{"compound": "orthorhombic Cl1 Eu1 O3 Se1", "space_group": "Pnma, #62", "system": "300 K", "method": "r2SCAN", "frequency at which the normalised accumulated lattice thermal conductivity reaches 50% [cm^-1]": 37, "frequency at which the normalised accumulated lattice thermal conductivity reaches 90% [cm^-1]": 152}
{"compound": "orthorhombic Ba1 Cu1 Gd1 Se3", "space_group": "Cmcm, #63", "system": "300 K", "method": "r2SCAN+rVV10", "frequency at which the normalised accumulated lattice thermal conductivity reaches 50% [cm^-1]": 40, "frequency at which the normalised accumulated lattice thermal conductivity reaches 90% [cm^-1]": 107}
{"compound": "monoclinic Lu2 O7 Si2", "space_group": "P2₁/c, #14", "system": "300 K", "method": "r2SCAN", "frequency at which the normalised accumulated lattice thermal conductivity reaches 50% [cm^-1]": 52, "frequency at which the normalised accumulated lattice thermal conductivity reaches 90% [cm^-1]": 142}
{"compound": "orthorhombic As1 Er1 Te1", "space_group": "Pnma, #62", "system": "600 K", "method": "r2SCAN", "frequency at which the normalised accumulated lattice thermal conductivity reaches 50% [cm^-1]": 52, "frequency at which the normalised accumulated lattice thermal conductivity reaches 90% [cm^-1]": 110}
{"compound": "orthorhombic Ni1 O3 Se1", "space_group": "Pnma, #62", "system": "600 K", "method": "r2SCAN+U", "frequency at which the normalised accumulated lattice thermal conductivity reaches 50% [cm^-1]": 82, "frequency at which the normalised accumulated lattice thermal conductivity reaches 90% [cm^-1]": 219}
{"compound": "VO2", "space_group": "Pnma", "system": "at 600 K", "method": "r2SCAN+U", "frequency at which the normalised accumulated lattice thermal conductivity reaches 50% [cm^-1]": 86, "frequency at which the normalised accumulated lattice thermal conductivity reaches 90% [cm^-1]": 339}
{"compound": "CuAu2F8", "space_group": "P21/c", "system": "at 300 K", "method": "r2SCAN", "frequency at which the normalised accumulated lattice thermal conductivity reaches 50% [cm^-1]": 37, "frequency at which the normalised accumulated lattice thermal conductivity reaches 90% [cm^-1]": 98}
{"compound": "monoclinic Ba1 S2 Sn1", "space_group": "P2₁/c, #14", "system": "300 K", "method": "r2SCAN+rVV10", "frequency at which the normalised accumulated lattice thermal conductivity reaches 50% [cm^-1]": 38, "frequency at which the normalised accumulated lattice thermal conductivity reaches 90% [cm^-1]": 105}
{"compound": "cubic Mg6 O8 Ti1", "space_group": "Fm3̄m, #225", "system": "300 K", "method": "r2SCAN", "frequency at which the normalised accumulated lattice thermal conductivity reaches 50% [cm^-1]": 112, "frequency at which the normalised accumulated lattice thermal conductivity reaches 90% [cm^-1]": 288}
{"compound": "trigonal ordered W₀.₅Mo₀.₅Se₂", "space_group": "P3̄m1, #164", "system": "300 K", "method": "r2SCAN+rVV10", "frequency at which the normalised accumulated lattice thermal conductivity reaches 50% [cm^-1]": 70, "frequency at which the normalised accumulated lattice thermal conductivity reaches 90% [cm^-1]": 117}
{"compound": "alpha-Sm₂S₃", "system": "300 K", "method": "r2SCAN", "frequency at which the normalised accumulated lattice thermal conductivity reaches 50% [cm^-1]": 49, "frequency at which the normalised accumulated lattice thermal conductivity reaches 90% [cm^-1]": 124}
{"compound": "orthorhombic Nb1 O5 P1", "space_group": "Pna2₁, #33", "system": "300 K", "method": "r2SCAN", "frequency at which the normalised accumulated lattice thermal conductivity reaches 90% [cm^-1]": 615}
{"compound": "triclinic Ag1 F6 Mg1", "space_group": "P1̄, #2", "system": "300 K", "method": "r2SCAN", "frequency at which the normalised accumulated lattice thermal conductivity reaches 50% [cm^-1]": 64, "frequency at which the normalised accumulated lattice thermal conductivity reaches 90% [cm^-1]": 186}
{"compound": "Cs2NaGaF6", "space_group": "R-3m", "system": "at 300 K", "method": "r2SCAN", "frequency at which the normalised accumulated lattice thermal conductivity reaches 50% [cm^-1]": 35, "frequency at which the normalised accumulated lattice thermal conductivity reaches 90% [cm^-1]": 84}
{"compound": "DyAsSe", "space_group": "Pnma", "system": "at 600 K", "method": "r2SCAN", "frequency at which the normalised accumulated lattice thermal conductivity reaches 50% [cm^-1]": 76, "frequency at which the normalised accumulated lattice thermal conductivity reaches 90% [cm^-1]": 140}
{"compound": "orthorhombic Cu2 Nd2 O5", "space_group": "Pbam, #55", "system": "300 K", "method": "r2SCAN", "frequency at which the normalised accumulated lattice thermal conductivity reaches 50% [cm^-1]": 63, "frequency at which the normalised accumulated lattice thermal conductivity reaches 90% [cm^-1]": 290}
{"compound": "monoclinic B8 O1", "space_group": "Cm, #8", "system": "600 K", "method": "r2SCAN", "frequency at which the normalised accumulated lattice thermal conductivity reaches 50% [cm^-1]": 161, "frequency at which the normalised accumulated lattice thermal conductivity reaches 90% [cm^-1]": 379}
{"compound": "rhombohedral B6 Ba2 Mg1 O12", "space_group": "R3̄, #148", "system": "300 K", "method": "r2SCAN", "frequency at which the normalised accumulated lattice thermal conductivity reaches 50% [cm^-1]": 58, "frequency at which the normalised accumulated lattice thermal conductivity reaches 90% [cm^-1]": 149}
{"compound": "rhombohedral Ba3 Na1 O6 Pa1", "space_group": "R3̄c, #167", "system": "300 K", "method": "r2SCAN", "frequency at which the normalised accumulated lattice thermal conductivity reaches 50% [cm^-1]": 40, "frequency at which the normalised accumulated lattice thermal conductivity reaches 90% [cm^-1]": 295}
{"compound": "BiPO4", "space_group": "P21/m", "system": "at 300 K", "method": "r2SCAN", "frequency at which the normalised accumulated lattice thermal conductivity reaches 50% [cm^-1]": 49, "frequency at which the normalised accumulated lattice thermal conductivity reaches 90% [cm^-1]": 253}
{"compound": "CmTeCl", "space_group": "P4/nmm", "system": "at 300 K", "method": "r2SCAN+rVV10", "frequency at which the normalised accumulated lattice thermal conductivity reaches 50% [cm^-1]": 58, "frequency at which the normalised accumulated lattice thermal conductivity reaches 90% [cm^-1]": 196}
{"compound": "orthorhombic Ga1 P3 Sr3", "space_group": "Cmce, #64", "system": "600 K", "method": "r2SCAN+rVV10", "frequency at which the normalised accumulated lattice thermal conductivity reaches 50% [cm^-1]": 38, "frequency at which the normalised accumulated lattice thermal conductivity reaches 90% [cm^-1]": 78}
{"compound": "M′-SmTaO₄", "system": "300 K", "method": "r2SCAN", "frequency at which the normalised accumulated lattice thermal conductivity reaches 50% [cm^-1]": 63, "frequency at which the normalised accumulated lattice thermal conductivity reaches 90% [cm^-1]": 245}
{"compound": "Rb2MnSe2", "space_group": "Ibam", "system": "at 300 K", "method": "r2SCAN+rVV10", "frequency at which the normalised accumulated lattice thermal conductivity reaches 50% [cm^-1]": 32, "frequency at which the normalised accumulated lattice thermal conductivity reaches 90% [cm^-1]": 87}